Simulation summary

[r²SCAN] intermetallic TaNiPt [Ama2]: volume-normalised absorption cross-section of a small spherical particle in water over 400–700 nm = 6.5 μm²/μm³, volume-normalised absorption cross-section of a small spherical particle in water over 700–1350 nm = 3.6 μm²/μm³
[r2SCAN+SOC] CaIn2P2 (calcium indium phosphide) [R-3m] (remark: The undoped crystal's own electrons and holes change the coefficient by 10 μV/K or more up to 10¹⁸ per cm³ at 900 K, and the second set's often at heavier doping and lower temperature too. Those values hang on the gap, and on giving electrons and holes the same relaxation time. r2SCAN usually makes a gap too narrow. HSE06 gives these bands a gap of 1.12 eV): S (undoped, 600 K) = 75 μV K⁻¹, S (undoped, 900 K) = 57 μV K⁻¹
[r²SCAN] intermetallic HfZr2Ni2 [C2/m]: ΔHf = -0.35 eV per atom
[r²SCAN] Pb5SnSe4S2 [P2/m]: ΔHf = -0.62 eV per atom